r2SCAN meta-GGA predicts that NaPtGe3 (I4mm) has a unit cell volume (Z = 2) of 198.3 Å³ and a volume per atom of 19.83 Å³.
HSE06 hybrid DFT gives MgZn2HgS4 (I-4) a unit cell volume of 351.7 Å³, a number of atoms in the cell of 16 and a volume per atom of 21.98 Å³.
PET-OMat-S (machine-learned potential) gives Ta3Nb5N8 (P3m1) a cell volume (16 atoms) of 176.7 Å³.
LC-ωPBE gives Tl<sub>2</sub>SBr<sub>3</sub>Cl<sub>3</sub> (Fmm2, no. 42) a unit cell volume (36 atoms) of 1031 Å³.